With WC, we obtain for orthorhombic Sr2OIBr (Ima2) a unit-cell volume of 575.5 Å³, a number of atoms in the cell of 20 and a volume per atom of 28.78 Å³.
Calculations on trigonal WMoSe3Te (P3m1) with vdW-DF-cx yield a volume of the conventional unit cell of 128.8 Å³ and a number of atoms in the cell of 6.
With LAK, we obtain for dhcp palladium (P6_3/mmc) a unit cell volume of 65.50 Å³, a number of atoms in the cell of 4 and a volume per atom of 16.38 Å³.
With hybrid DFT (HSE06), we obtain for orthorhombic GaAl3N4 (Cmcm) a cell volume V of 354.2 Å³ and a number of atoms in the cell of 32.
With MACE-MPA-0 (machine-learned potential), we obtain for monoclinic Ti4Al3Si5 (Cm) a conventional cell volume of 355.0 Å³ and a number of atoms in the cell of 24.
With DFT (PBEsol), we obtain for rutile SnO2 (P42/mnm) a unit cell volume of 72.69 Å³, a number of atoms in the cell of 6 and a volume per atom of 12.12 Å³.
With HISS, we obtain for Nb3Cu2 (I4/mmm) a unit cell volume of 156.4 Å³ and a number of atoms in the cell of 10.
With rVV10, we obtain for perovskite potassium zinc fluoride a volume of the unit cell of 68.90 Å³ and a number of atoms in the cell of 5.
Calculations on Ta2Nb3 (I4/mmm) with DFT (r2SCAN) yield a cell volume V of 180.4 Å³ and a number of formula units Z of 2.
Calculations on NaLaSe2 (R-3m) with r2SCAN+rVV10 yield a unit cell volume (hexagonal axes, Z = 3) of 336.4 Å³.
With r2SCAN+rVV10, we obtain for hexagonal EuCuSb (P6_3/mmc) a conventional cell volume (6 atoms) of 144.8 Å³.
With r2SCAN+rVV10, we obtain for hexagonal MgB (P6_3/mmc) a cell volume V of 100.6 Å³ and a number of formula units Z of 4.